Calculated properties

At the r2SCAN+rVV10 level, NaAuBr₄ (space group P2₁/c, monoclinic) shows a mean Bader charge (Na) of 0.87 e, a mean Bader charge (Au) of 0.53 e and a mean Bader charge (Br) of -0.35 e.

According to r2SCAN meta-GGA, K2PbCdF6 (space group P21/c) has a mean Bader charge (K) of 0.89 e, a mean Bader charge (Pb) of 1.59 e, a mean Bader charge (Cd) of 1.49 e and a mean Bader charge (F) of -0.81 e.

According to r2SCAN meta-GGA, V3Cr3B8 (space group Pmm2) has a mean Bader charge (V) of 1.27 e, a mean Bader charge (Cr) of 0.82 e and a mean Bader charge (B) of -0.78 e.

At the r2SCAN+rVV10 level, Cs₂PoSe (space group Pnma, orthorhombic) shows a mean Bader charge (Cs) of 0.74 e, a mean Bader charge (Po) of -0.46 e and a mean Bader charge (Se) of -1.03 e.

At the r2SCAN meta-GGA level, Sc₄NiZn₂Ga (space group R-3m, rhombohedral) shows a mean Bader charge (Sc) of 1.45 e, a mean Bader charge (Ni) of -1.82 e, a mean Bader charge (Zn) of -1.23 e and a mean Bader charge (Ga) of -1.54 e.

According to r2SCAN meta-GGA, LiVS2 (space group P-3m1) has a mean Bader charge (Li) of 0.90 e, a mean Bader charge (V) of 1.54 e and a mean Bader charge (S) of -1.22 e.

At the r2SCAN+rVV10 level, C₈H₁₄Cl₄O₅Sn₂ (space group P-1, triclinic) shows a mean Bader charge (Sn) of 2.08 e, a mean Bader charge (H) of 0.06 e, a mean Bader charge (C) of 0.30 e, a mean Bader charge (O) of -1.29 e and a mean Bader charge (Cl) of -0.22 e.

At the r2SCAN+rVV10 level, Ba₈Pt₃Au (space group R-3m, rhombohedral) shows a mean Bader charge (Ba) of 0.87 e, a mean Bader charge (Pt) of -1.79 e and a mean Bader charge (Au) of -1.54 e.

According to r2SCAN+rVV10, Rb₄H₂ClF (space group P2/m, monoclinic) has a mean Bader charge (Rb) of 0.82 e, a mean Bader charge (H) of -0.77 e, a mean Bader charge (Cl) of -0.84 e and a mean Bader charge (F) of -0.89 e.

According to r2SCAN+U, Cs₂BaNpO₅ (space group Immm, orthorhombic) has a mean Bader charge (Cs) of 0.83 e, a mean Bader charge (Ba) of 1.63 e, a mean Bader charge (Np) of 2.75 e and a mean Bader charge (O) of -1.21 e.

At the r2SCAN+rVV10 level, Tl₂Hg₃S₄ (space group C2/c, monoclinic) shows a mean Bader charge (Tl) of 0.59 e, a mean Bader charge (Hg) of 0.52 e and a mean Bader charge (S) of -0.68 e.

According to r2SCAN meta-GGA, Y₆Al₂Sb (space group Immm, orthorhombic) has a mean Bader charge (Y) of 1.06 e, a mean Bader charge (Al) of -2.08 e and a mean Bader charge (Sb) of -2.18 e.

According to r2SCAN meta-GGA, CdTh(AsO4)2 (space group I-4m2) has a mean Bader charge (Cd) of 1.48 e, a mean Bader charge (Th) of 2.92 e, a mean Bader charge (As) of 2.84 e and a mean Bader charge (O) of -1.26 e.

According to r2SCAN+rVV10, SrHgPaCl₆ (space group P-31c, trigonal) has a mean Bader charge (Sr) of 1.64 e, a mean Bader charge (Hg) of 0.03 e, a mean Bader charge (Pa) of 2.49 e and a mean Bader charge (Cl) of -0.70 e.

At the r2SCAN meta-GGA level, La₂Mg₃Sn₄ (space group Cmce, orthorhombic) shows a mean Bader charge (La) of 1.39 e, a mean Bader charge (Mg) of 1.46 e and a mean Bader charge (Sn) of -1.79 e.

At the r2SCAN meta-GGA level, Ba₂CrTaS₆ (space group Fm-3m, cubic) shows a mean Bader charge (Ba) of 1.54 e, a mean Bader charge (Cr) of 1.46 e, a mean Bader charge (Ta) of 2.23 e and a mean Bader charge (S) of -1.13 e.

According to r2SCAN+rVV10, C₄H₄CuO₆ (space group P2₁2₁2, orthorhombic) has a mean Bader charge (Cu) of 1.29 e, a mean Bader charge (H) of 0.39 e, a mean Bader charge (C) of 1.10 e and a mean Bader charge (O) of -1.21 e.

At the r2SCAN meta-GGA level, HfV5Mo6 (space group Immm) shows a mean Bader charge (Hf) of 0.96 e, a mean Bader charge (V) of 0.64 e and a mean Bader charge (Mo) of -0.69 e.

At the r2SCAN+rVV10 level, C₆H₃FeN₂O₅ (space group C2/c, monoclinic) shows a mean Bader charge (Fe) of 1.93 e, a mean Bader charge (C) of 1.03 e, a mean Bader charge (O) of -1.22 e, a mean Bader charge (N) of -1.31 e and a mean Bader charge (H) of 0.20 e.

At the r2SCAN+rVV10 level, Zn₂In₂Se₅ (space group R3m, rhombohedral) shows a mean Bader charge (Zn) of 0.82 e, a mean Bader charge (In) of 1.17 e and a mean Bader charge (Se) of -0.80 e.

According to r2SCAN meta-GGA, NaCu₃MnS₄ (space group P-43m, cubic) has a mean Bader charge (Na) of 0.85 e, a mean Bader charge (Cu) of 0.57 e, a mean Bader charge (Mn) of 1.15 e and a mean Bader charge (S) of -0.93 e.

According to r2SCAN+rVV10, Cs₃PCl₆ (space group P2₁/c, monoclinic) has a mean Bader charge (Cs) of 0.87 e, a mean Bader charge (P) of 1.22 e and a mean Bader charge (Cl) of -0.64 e.

According to r2SCAN meta-GGA, V12MoSi3 (space group Pmmm) has a mean Bader charge (V) of 0.48 e, a mean Bader charge (Mo) of -1.37 e and a mean Bader charge (Si) of -1.46 e.

According to r2SCAN meta-GGA, Cs₅Cd₂Tl₁₁ (space group Amm2, orthorhombic) has a mean Bader charge (Cs) of 0.67 e, a mean Bader charge (Cd) of -0.04 e and a mean Bader charge (Tl) of -0.30 e.

At the r2SCAN meta-GGA level, Au₅Bi₂ (space group C2/m, monoclinic) shows a mean Bader charge (Au) of -0.26 e and a mean Bader charge (Bi) of 0.65 e.

At the r2SCAN meta-GGA level, La₂Ru₃Sn₅ (space group Ibam, orthorhombic) shows a mean Bader charge (La) of 1.49 e, a mean Bader charge (Ru) of -0.88 e and a mean Bader charge (Sn) of -0.07 e.

At the r2SCAN meta-GGA level, zirconyl fluoride (ZrOF₂) (space group Pnna, orthorhombic) shows a mean Bader charge (Zr) of 2.76 e, a mean Bader charge (O) of -1.23 e and a mean Bader charge (F) of -0.76 e.

According to r2SCAN meta-GGA, Y₃IrS₂ (space group I4/mmm, tetragonal) has a mean Bader charge (Y) of 1.78 e, a mean Bader charge (Ir) of -2.22 e and a mean Bader charge (S) of -1.56 e.

According to r2SCAN+rVV10, C₂₀H₂₀F₆PS₁₂ (space group P1, triclinic) has a mean Bader charge (C) of -0.18 e, a mean Bader charge (H) of 0.07 e, a mean Bader charge (P) of 3.99 e, a mean Bader charge (S) of 0.26 e and a mean Bader charge (F) of -0.83 e.

At the r2SCAN+U+rVV10 level, RbSrVBr6 (space group P-31c) shows a mean Bader charge (Rb) of 0.86 e, a mean Bader charge (Sr) of 1.60 e, a mean Bader charge (V) of 1.67 e and a mean Bader charge (Br) of -0.69 e.

According to r2SCAN meta-GGA, ordered Sr₀.₅Ca₂.₅Mg₂ (space group P4/mmm, tetragonal) has a mean Bader charge (Sr) of 0.80 e, a mean Bader charge (Ca) of 0.95 e and a mean Bader charge (Mg) of -1.38 e.

According to r2SCAN+U, ZnFeP2O7 (space group P-1) has a mean Bader charge (Zn) of 1.47 e, a mean Bader charge (Fe) of 1.54 e, a mean Bader charge (P) of 3.90 e and a mean Bader charge (O) of -1.54 e.